Computed values

compound  space group  system  functional  remark  result
CaTiGa  P4/nmm  -  HSE  -  incompressibility 52 GPa
Sn3Ge8Si  P3m1  As substituting for Si, 1 in 4  MS1  doubtful: it includes the strain energy of another functional's geometry  substitution energy E_sub 0.10 eV
MgCd2Te3  Cc  cadmium antisite on the tellurium site, Wyckoff site 4a, x = 0.38, y = 0.42, z = 0.13  r2SCAN+rVV10 with HSE06 band edges  further charges may be stable  ZPL energy for hole capture by the +1 charge state 1.10 eV; Franck–Condon shift for hole capture at charge +1 0.55 eV; peak emission energy E_em for hole capture at charge +1 (if radiative) 0.55 eV; emission linewidth at 300 K for hole capture by the +1 charge state 0.40 eV
Sr2In3Bi3  Pmmm  -  r2SCAN+rVV10  -  ΔH_f -0.50 eV/atom
Ca3Mn2Ir2O12  P1  -  r2SCAN+U  -  minimum Ir–O interatomic distance 1.90 Å; minimum Mn–O interatomic distance 1.90 Å; minimum Ca–O interatomic distance 2.28 Å
LiBa4Pu3O12  C2/m  -  r²SCAN  -  formation energy relative to the convex hull 0.0 meV/atom; cohesion energy 5.77 eV/atom; calculated density 7.62 g/cm³; ΔE_f with SOC -3.142 eV/atom
Ti4AuZnC2  P-6m2  -  HSE  -  average volume per atom 13.7 A^3/atom
TiMoInC  P-6m2  -  PET-OMAD-S (machine-learned potential)  -  lowest zone-centre optic mode frequency (negative when imaginary) 67.48 cm-1
P-6m2 GaSe(0001) on P4/nmm SnO(001)  -  -  r2SCAN+rVV10  -  interface separation energy 0.197 J/m2; minimum atom–atom distance between film and substrate 3.90 Å; interface dipole potential step ΔV -0.0207 eV
VN3S2Cl2  P-1  -  r2SCAN+rVV10  -  conduction-band effective mass at 12° from the a axis 3.2 m_0; electron effective mass along a direction 20° from [111] 6.2 m_0; electron effective mass along a direction 12° from [01−1] 16 m_0
PuP2ClO8  C2/m  -  r²SCAN  -  ΔH_f -2.16 eV/atom
GdOBr  P4/nmm  -  HSE  -  calculated minimum direct energy gap 5.56 eV